DFT results

Crystal; Space group; Method; Result
antifluorite sodium selenide; -; DFT (r2SCAN); "volume of the conventional unit cell (12 atoms) 312.3 Å³; volume per atom 26.03 Å³"
GaNbO4; Pnc2; DFT (r2SCAN); "volume of the conventional unit cell (12 atoms) 127.7 Å³; volume per atom 10.64 Å³"
Ca2BiVO6; I4/m; PET-OMat-S (machine-learned potential); "volume of the conventional unit cell 268.9 Å³; number of formula units Z 2"
CdZnIn4O8; F-43m; DFT (r2SCAN); "volume of the conventional unit cell 751.5 Å³; number of formula units Z 4"
K2SCl4I2; I4/mmm; DFT-PBEsol; volume of the conventional unit cell (Z = 2) 527.4 Å³
WMo2; Fmmm; DFT-PBE; "volume of the conventional unit cell 191.5 Å³; number of atoms in the cell 12; volume per atom 15.96 Å³"
MnZrSe3; P21/m; r2SCAN+rVV10; volume of the conventional unit cell (80 atoms) 1856 Å³
AlB5N5P; Cm; PET-MAD-S 1.6+D3(BJ) (machine-learned potential); volume of the conventional unit cell (24 atoms) 280.9 Å³